Simulation summary

SrRh₆SiAs₃ in No. 187, (0001) slab, terminated by SrRh₃Si over Rh₃As₃ and, on the other side, terminated by Rh₃As₃ over SrRh₃Si by r²SCAN → mean surface energy 1.63 J/m², mean tensile surface stress averaged over directions 2.0 N/m
NdAg2Ge2 in I4/mmm, (101) surface, ending in Ag over Ge and, on the other side, ending in Nd over Ag by r²SCAN → mean surface energy 1.23 J/m², mean tensile surface stress averaged over directions 0.5 N/m
MoSb₂S in No. 12, (100) slab, terminated by S over Sb and, on the other side, terminated by Sb over Sb, S and Sb by r²SCAN → mean surface energy 0.46 J/m², mean tensile surface stress averaged over directions 0.7 N/m
LaAsTe in No. 62, (102) slab, terminated by half a plane of As over As and, on the other side, terminated by half a plane of As over Te by r²SCAN+rVV10 → mean surface energy 0.86 J/m², mean tensile surface stress averaged over directions 0.2 N/m
ZnSnBi₂ in No. 122, (001) slab, terminated by Zn (out of ZnSn) over 2 Bi and, on the other side, terminated by Sn (out of ZnSn) over 2 Bi by r²SCAN+rVV10 → mean surface energy 0.66 J/m², mean tensile surface stress averaged over directions 0.8 N/m
Sm₂Zn₆Ge₃ in No. 189, (112̄1) slab, terminated by half a plane of Zn over Ge and, on the other side, terminated by half a plane of Zn over 4 Zn by r²SCAN → mean surface energy 1.08 J/m², mean tensile surface stress averaged over directions 1.3 N/m
Zr₁₀Ga₆N in No. 162, (0001) slab, terminated by 2 Zr over 3 Ga and, on the other side, terminated by 3 Ga over 3 Zr by r²SCAN → mean surface energy 1.73 J/m², mean tensile surface stress averaged over directions 1.0 N/m
MgZnSnF6 in P312, (10-10) surface, ending in half a plane of SnF2 over Mg and, on the other side, ending in half a plane of SnF2 over Zn by r²SCAN → mean surface energy 0.47 J/m², mean tensile surface stress averaged over directions 0.2 N/m
LiNbO₂ in No. 160, (101̄1) slab, terminated by Li over O and, on the other side, terminated by Nb over O by r²SCAN → mean surface energy 1.97 J/m², mean tensile surface stress averaged over directions 1.0 N/m
YScAg₂Sn₂ in No. 156, (101̄0) slab, terminated by Sc (out of YSc) over AgSn and, on the other side, terminated by Y (out of YSc) over AgSn by r²SCAN → mean surface energy 1.40 J/m², mean tensile surface stress averaged over directions -0.5 N/m
VSn₂ in No. 70, (001) slab, terminated by Sn over V and, on the other side, terminated by 2 Sn over Sn and 2 V by r²SCAN → mean surface energy 0.84 J/m², mean tensile surface stress averaged over directions 1.0 N/m
Y₂Fe₃Si₅ in No. 128, (110) slab, terminated by half a plane of Y over Si and, on the other side, terminated by half a plane of Y over Fe by r²SCAN → mean surface energy 1.84 J/m², mean tensile surface stress averaged over directions 1.4 N/m
antiperovskite Sc₃InC in No. 221, (100) slab, terminated by ScIn over Sc₂C and, on the other side, terminated by Sc₂C over ScIn by r²SCAN → mean surface energy 1.58 J/m², mean tensile surface stress averaged over directions 0.9 N/m
MnIr5Al4 in P4/mmm, (001) surface, ending in half a plane of Al over Ir by r²SCAN → mean surface energy 2.84 J/m², mean tensile surface stress averaged over directions 3.4 N/m
W3MoSe8 in P-6m2, (0001) surface, ending in Se over W, Se, Se, W, Se, Se and Mo and, on the other side, ending in Se over W, Se, Se and Mo by r²SCAN+rVV10 → mean surface energy 0.20 J/m², cleavage energy 24.7 meV/Å², mean tensile surface stress averaged over directions 0.0 N/m
YHf₂Sn in No. 63, (110) slab, terminated by Y over Hf and, on the other side, terminated by Sn over Hf by r²SCAN → mean surface energy 1.78 J/m², mean tensile surface stress averaged over directions 1.4 N/m